Simulation summary

ZnSe (P63/mmc, #194) | DFT (r2SCAN) | density: 6.312 g/cm³ | mean distance to the nearest neighbour: 2.668 Å | lattice constant a: 3.783 Å | lattice constant c: 6.129 Å | shortest distance from Zn to another atom: 2.668 Å [measured: ZnSe (cubic, F-43m): density = 5.3 g/cm³]
Ga2ZnNiY (I-4m2, #119) | DFT (r2SCAN) | electrons per atom (filled shells, Y 4d): 2.1 | band centre from the Fermi level (filled shells, Y 4d): -2.30 eV | electrons per atom (filled shells, Ni 3d): 8.9 | band centre from the Fermi level (filled shells, Ni 3d): -1.63 eV | electrons per atom (filled shells, Zn 3d): 9.9 | band centre from the Fermi level (filled shells, Zn 3d): -7.63 eV